{"formula": "tetragonal Sr2Cu3O4Br2", "sg": "I4/mmm", "case": "calculated at 300 K", "xc": "r2SCAN meta-GGA", "κ_lat (a axis) [W/(m·K)]": 4.7, "lattice contribution to the b-axis thermal conductivity [W/(m·K)]": 4.7, "lattice part of the thermal conductivity along c [W/(m·K)]": 1.4}
{"formula": "huntite-type YGa3(BO3)4", "case": "calculated at 600 K", "xc": "r2SCAN meta-GGA", "κ_lat (a axis) [W/(m·K)]": 2.7, "lattice contribution to the b-axis thermal conductivity [W/(m·K)]": 2.7, "lattice part of the thermal conductivity along c [W/(m·K)]": 3.3}
{"formula": "tetragonal Cu2CrS4", "sg": "I-42m", "case": "calculated at 300 K", "xc": "r²SCAN+rVV10", "κ_lat (a axis) [W/(m·K)]": 12, "lattice contribution to the b-axis thermal conductivity [W/(m·K)]": 12, "lattice part of the thermal conductivity along c [W/(m·K)]": 2.0}
{"formula": "tetragonal CrSnSbO6", "sg": "P42nm", "case": "calculated at 300 K", "xc": "r²SCAN+U", "κ_lat (a axis) [W/(m·K)]": 32, "lattice contribution to the b-axis thermal conductivity [W/(m·K)]": 32, "lattice part of the thermal conductivity along c [W/(m·K)]": 39}
{"formula": "orthorhombic BaSn2S5", "sg": "Pccn", "case": "calculated at 600 K", "xc": "r²SCAN+rVV10", "κ_lat (a axis) [W/(m·K)]": 1.4, "lattice contribution to the b-axis thermal conductivity [W/(m·K)]": 0.92, "lattice part of the thermal conductivity along c [W/(m·K)]": 0.50}
{"formula": "orthorhombic Dy3GaO6", "sg": "Cmc21", "case": "calculated at 300 K", "xc": "r2SCAN meta-GGA", "κ_lat (a axis) [W/(m·K)]": 5.6, "lattice contribution to the b-axis thermal conductivity [W/(m·K)]": 4.9, "lattice part of the thermal conductivity along c [W/(m·K)]": 7.3}
{"formula": "Sr2Ni(BO3)2", "sg": "C2/m", "case": "at 300 K", "xc": "r²SCAN+U", "lattice contribution to the thermal conductivity [W/(m·K)]": 3.9, "monoisotopic lattice thermal conductivity [W/(m·K)]": 4.0, "lattice thermal conductivity at a grain size of 100 nm [W/(m·K)]": 3.1, "phonon thermal diffusivity [mm²/s]": 1.5, "constant-volume heat capacity [MJ/(m³ K)]": 2.53, "mode-heat-capacity-weighted average anharmonic linewidth as a percentage of frequency": 2.3}
{"formula": "trigonal BaGaSnH", "sg": "P3m1", "case": "calculated at 600 K", "xc": "r2SCAN meta-GGA", "lattice part of the thermal conductivity along c [W/(m·K)]": 2.4}